Computed values

Q: What does r2SCAN, harmonic give for ErCu₄Ge₂ (P4₂/mnm)?
A: The DFT (r2SCAN) vibrational entropy at T = 298 K is 251.3 J/(mol K), the highest optical phonon frequency at the Gamma point calculated with r2SCAN without LO/TO splitting is 250 cm-1, the max. imag. phonon freq. (r2SCAN, listed as negative, 0 if none) is 0 cm-1, the softest optical mode frequency at the Γ point (r2SCAN, negative for an unstable mode) is 67 cm-1, the first moment of the normalized r2SCAN phonon density of states is 149 cm-1 and the r2SCAN ZPE is 27.6 meV per atom.

Q: What does r2SCAN meta-GGA give for YSc₂Cu₄Si₄ (Immm)?
A: The ΔE_hull is 0.0 meV per atom, the atomisation energy per atom is 4.89 eV/atom, the density of states at the Fermi level is 0.21 per eV per atom, the unenhanced Sommerfeld coefficient γ is 5.3 mJ/(mol K²) and the D_calc is 5.32 g cm⁻³.

Task: estimate the r2SCAN meta-GGA result for Ag₁₂Au₃In (P4/mmm).
Answer: ΔE_hull 14 meV per atom, atomisation energy per atom 3.00 eV/atom, density of states at the Fermi level 0.26 per eV per atom, unenhanced Sommerfeld coefficient γ 9.6 mJ/(mol K²), D_calc 11.82 g cm⁻³ and formation energy per atom including spin-orbit coupling -0.054 eV/atom

Q: What does PET-OMAD-S (machine-learned potential) give for CsCl-type ZnY?
A: The directionally averaged linear coefficient of thermal expansion (CTE) at room temperature is 13.26 ppm/K, the mode-averaged Grüneisen parameter at room temperature is 1.275, the C_p at room temperature is 49.36 J/(mol K) and the entropy at 298.15 K is 84.90 J/(mol K).

Task: estimate the r2SCAN meta-GGA result for Y₈C₃Se₃S (R-3m).
Answer: ΔE_hull 10 meV per atom, atomisation energy per atom 5.86 eV/atom, density of states at the Fermi level 0.32 per eV per atom, unenhanced Sommerfeld coefficient γ 11.4 mJ/(mol K²) and D_calc 5.25 g cm⁻³

Q: What does r2SCAN meta-GGA give for MoFe5Pt6 (Immm)?
A: The ΔE_hull is 28 meV per atom, the atomisation energy per atom is 5.57 eV/atom, the density of states at the Fermi level is 0.55 per eV per atom, the unenhanced Sommerfeld coefficient γ is 15.6 mJ/(mol K²), the D_calc is 15.15 g cm⁻³ and the formation energy per atom including spin-orbit coupling is -0.303 eV/atom.

Task: estimate the r2SCAN meta-GGA result for AgBiZrS₄ (Imma).
Answer: C_v(50 K) 57.4 J/(mol K), C_v(100 K) 107.8 J/(mol K), C_v(200 K) 150.5 J/(mol K), C_v(298 K) 162.4 J/(mol K), C_v(600 K) 171.5 J/(mol K) and C_v(1000 K) 173.6 J/(mol K)

Task: estimate the PET-OMat, harmonic, on a structure that the potential relaxed and DFT didn't result for Y₃ScSi₃ (Pmc2₁).
Answer: first phononic band gap edge ratio from a machine-learned interatomic potential (upper/lower, 1 when there is no gap) 1.05, E_ZP (ML potential) 34.5 meV per atom and S_vib (298 K, MLIP) 215.6 J/(mol K)

Task: estimate the r2SCAN meta-GGA result for ZrPd₉Au₂ (P4/mmm).
Answer: ΔE_hull 15 meV per atom, atomisation energy per atom 4.47 eV/atom, density of states at the Fermi level 0.72 per eV per atom, unenhanced Sommerfeld coefficient γ 20.4 mJ/(mol K²), D_calc 12.7 g cm⁻³ and formation energy per atom including spin-orbit coupling -0.350 eV/atom

Task: estimate the r2SCAN meta-GGA result for Sr₂CuIO₆ (I4/m).
Answer: ΔE_hull 73 meV per atom, atomisation energy per atom 4.25 eV/atom, density of states at the Fermi level 0.10 per eV per atom, unenhanced Sommerfeld coefficient γ 2.4 mJ/(mol K²), D_calc 5.96 g cm⁻³ and formation energy per atom including spin-orbit coupling -1.665 eV/atom

Q: What does r2SCAN+rVV10 give for MgGaAlTe₄ (I-4)?
A: The C_v(50 K) is 70.7 J/(mol K), the C_v(100 K) is 116.9 J/(mol K), the C_v(200 K) is 153.3 J/(mol K), the C_v(298 K) is 164.5 J/(mol K), the C_v(600 K) is 172.2 J/(mol K) and the C_v(1000 K) is 173.6 J/(mol K).

Q: What does PBEsol+DMFT give for FeB-type TiSi (Pnma)?
A: The electronic heat capacity coefficient is 1.358 mJ/(mol K²).